Simulation summary

## Ba$_{2}$TiSe$_{3}$S (Immm, no. 71), electrons
HSE06+SOC results
Seebeck coefficient at 300 K (doping 1e+18 per cm³): -427 μV/K
Seebeck coefficient at 300 K (doping 1e+19 per cm³): -230 μV/K
Seebeck coefficient at 300 K (doping 1e+20 per cm³): -53 μV/K

## MnPt$_{14}$Ga (Amm2, no. 38)
r²SCAN results
states at Fermi level with spin-orbit coupling: 0.91 per eV per atom

## Cu$_{3}$NbSeS$_{3}$ (R3m, no. 160), holes
HSE06+SOC results
Seebeck coefficient at 900 K (doping 1e+18 per cm³): 722 μV/K
Seebeck coefficient at 900 K (doping 1e+19 per cm³): 524 μV/K
Seebeck coefficient at 900 K (doping 1e+20 per cm³): 330 μV/K
Seebeck coefficient at 900 K (doping 1e+21 per cm³): 154 μV/K

## Cu$_{2}$AlGeTe$_{4}$ (I$\bar{4}$2m, no. 121)
r²SCAN+rVV10 results
reflectance (450 nm): 33 %
reflectance (550 nm): 28 %
reflectance (633 nm): 27 %
reflectance (650 nm): 28 %

## MgMnSc$_{2}$O$_{6}$ (R$\bar{3}$, no. 148)
r²SCAN+U results
energy above hull: 92 meV/atom
density: 4.17 g/cm³

## MgIr$_{2}$Zn$_{3}$ (Cmmm, no. 65)
r²SCAN results
mean Bader basin volume (Mg): 5.5 Å³
mean Bader basin volume (Ir): 21.0 Å³
mean Bader basin volume (Zn): 12.7 Å³

## In$_{2}$Ga$_{2}$AlAs$_{5}$ (R3m, no. 160)
sX-LDA results
calculated band gap: 0.43 eV

## gray As (R-3m), +1.5% uniaxial strain along [11-20]
r²SCAN+D3(BJ) results
remark: doubtful: the k-mesh, or the interpolation on it, may be too coarse
density of states within about 0.2 eV of the Fermi level: 0.071 states/eV per atom

## Ti4Ag3Au5 (I4mm), I4mm order with 40% unlike pairs
r²SCAN results
volume: 17.3 Å³ per atom

## Sn$_{3}$SiGe$_{4}$ (Cm, no. 8), at 0.5 GPa
PET-OMAD-S (machine-learned potential) results
remark: without LO-TO splitting
highest zone-center phonon: 331 cm⁻¹

## Bi$_{3}$O$_{3}$S (P$\bar{3}$1m, no. 162), (0001) surface plane
r²SCAN results
surface energy: 0.11 J/m²

## CsSrBi (P4/nmm)
GGA-PBEsol results
elastic constant C33: 24.51 GPa
elastic constant C44: 4.84 GPa
median energy of the optical transitions: 2.935 eV
Poisson's ratio (Hill average): 0.287
longitudinal speed of sound in a polycrystal: 2.238 km/s
transverse speed of sound in a polycrystal: 1.224 km/s